When cubic yttrium antimonide (100) deposited on hexagonal SrCuAs(10-10) is calculated with r2SCAN+rVV10, the shortest distance across is 2.68 Å and the interface dipole is 0.41 eV.
We ran r2SCAN+rVV10 on Pm-3m ScPt3(111) on R-3m Bi2Te2S(0001) and found that its shortest distance across is 2.60 Å.
We ran r2SCAN+rVV10 on tetragonal titanium trialuminide (101) deposited on tetragonal copper gallium telluride (110) and found that its shortest distance across is 2.38 Å and its interface dipole is 0.133 eV.
When cubic scandium monosulfide (100) deposited on half-Heusler yttrium platinum antimonide (110) is calculated with r2SCAN+rVV10, the shortest distance across is 2.64 Å and the interface dipole is -1.04 eV.